Computed values

crystal & symmetry & method & result \\
\hline
F$_6$Mg$_2$Zn & P$\bar{3}$m1 & DFT (r2SCAN) & mean Mg Bader volume 4.5 Å³; mean Zn Bader volume 8.9 Å³; mean F Bader volume 13.9 Å³ \\
Y(NH3)(BH4)3 & Cmc21 & r²SCAN+rVV10 & mean N Bader volume 17.0 Å³; mean H Bader volume 8.6 Å³; mean Y Bader volume 13.2 Å³; mean B Bader volume 3.7 Å³ \\
NiO$_6$Pt$_2$ & P$\bar{3}$1m & r²SCAN+U & mean Ni Bader volume 9.1 Å³; mean Pt Bader volume 11.8 Å³; mean O Bader volume 10.6 Å³ \\
MnRh$_5$Zn$_2$ & I4/mmm & DFT (r2SCAN) & mean Mn Bader volume 9.8 Å³; mean Rh Bader volume 15.4 Å³; mean Zn Bader volume 10.8 Å³ \\
CmHO & F$\bar{4}$3m & DFT (r2SCAN) & mean Bader volume per curium atom 17.9 Å³; mean O Bader volume 14.5 Å³; mean H Bader volume 8.4 Å³ \\
antiperovskite CInLa$_3$ & - & DFT (r2SCAN) & mean La Bader volume 25.9 Å³; mean In Bader volume 48.9 Å³; mean C Bader volume 18.4 Å³ \\
alumina & C2/m & DFT (r2SCAN) & mean Al Bader volume 3.4 Å³; mean O Bader volume 15.8 Å³ \\
Au$_2$Cu$_8$Ni & C2/m & DFT (r2SCAN) & mean Ni Bader volume 11.8 Å³; mean Cu Bader volume 11.3 Å³; mean Au Bader volume 17.8 Å³ \\